DFT results

| Crystal | Space group | Method | Phonon contribution to the entropy (T = 50 K) [J/(mol K)] | Phonon contribution to the entropy (T = 100 K) [J/(mol K)] | Phonon contribution to the entropy (T = 200 K) [J/(mol K)] | Phonon contribution to the entropy (T = 298 K) [J/(mol K)] | Phonon contribution to the entropy (T = 600 K) [J/(mol K)] | Phonon contribution to the entropy (T = 1000 K) [J/(mol K)] | lab value |
|---|---|---|---|---|---|---|---|---|---|
| SrLa2HfO6 | R3, #146 | r²SCAN | 23 | 73 | 170 | 248 | 406 | 529 | - |
| CsNdTe2 | R-3m | r²SCAN+rVV10 | 43.2 | 96.4 | 160.8 | 199.6 | 268.8 | 319.6 | - |
| Cd5Se4S | P3m1 | r²SCAN+rVV10 | 86 | 185 | 329 | 422 | 592 | 719 | - |
| MnMoN2 | Pbcm | r²SCAN | 2.8 | 14.0 | 42.0 | 68.4 | 127.6 | 176.0 | - |
| SnGeO3 | R-3, #148 | r²SCAN+rVV10 | 7.5 | 25.5 | 62.5 | 95.5 | 169.5 | 230.0 | - |
| Ca3FeRhO6 | R-3c, #167 | r²SCAN+U | 8 | 45 | 140 | 220 | 389 | 525 | - |
| CoPtO2 | R-3m | r²SCAN+U | 4.0 | 16.0 | 41.6 | 65.6 | 122.0 | 169.6 | - |
| Sr6N2Te3 | R-3c, #167 | r²SCAN+rVV10 | 62 | 169 | 322 | 422 | 608 | 747 | - |
| BaCu8P4 | I4/m, #87 | r²SCAN | 55 | 161 | 332 | 447 | 666 | 828 | - |
| BaBiBO4 (barium bismuth oxyborate) | P21/m, #11 | r²SCAN | 21.0 | 53.9 | 109.9 | 155.4 | 255.5 | 339.5 | - |
| Ba2AuAs | Fm-3m | r²SCAN+rVV10 | 49.2 | 104.4 | 169.6 | 208.8 | 278.0 | 328.8 | - |
| Cs2Co3S4 | Ibam | r²SCAN | 48.6 | 122.4 | 239.4 | 319.5 | 470.7 | 583.2 | - |
| LuAgSe2 | P212121, #19 | r²SCAN | 33.6 | 78.8 | 139.6 | 177.6 | 246.4 | 297.2 | - |
| PdNF | P-1, #2 | r²SCAN+rVV10 | 8.7 | 24.3 | 53.4 | 75.9 | 121.2 | 157.2 | - |
| MnSnGeO6 | P42nm, #102 | r²SCAN+U | 3.6 | 23.4 | 79.2 | 135.0 | 263.7 | 371.7 | - |
| K6IBr5 | C2/m, #12 | r²SCAN+rVV10 | 113 | 264 | 454 | 570 | 778 | 930 | - |
| Cu3Si (tricopper silicide) | Pm-3m, #221 | r²SCAN | 8.4 | 35.6 | 86.4 | 122.0 | 189.2 | 239.6 | - |
| perovskite samarium scandium oxide (SmScO3) | - | r²SCAN | 7.0 | 25.0 | 66.0 | 102.0 | 178.5 | 240.0 | - |
| CsIO4 (caesium metaperiodate) | Pnma, #62 | r²SCAN | 46.8 | 94.2 | 159.0 | 204.0 | 294.6 | 367.2 | standard entropy = 184 J/(mol K) |
| ScFe2Si2 | Pbcm, #57 | r²SCAN | 3.0 | 20.0 | 68.0 | 107.5 | 188.0 | 250.0 | - |
| BaMgS2 | Pmmn, #59 | r²SCAN+rVV10 | 14.0 | 42.4 | 92.4 | 127.6 | 194.4 | 244.8 | - |
| Fe3Ga4 | C2/m, #12 | r²SCAN | 19.6 | 70.7 | 161.0 | 224.0 | 341.6 | 430.5 | - |
| Ca4BiPO | I4mm, #107 | r²SCAN | 25.2 | 77.7 | 165.2 | 226.1 | 343.0 | 430.5 | - |
| BaHf4(PO4)6 | R-3, #148 | r²SCAN | 63 | 189 | 434 | 640 | 1110 | 1512 | - |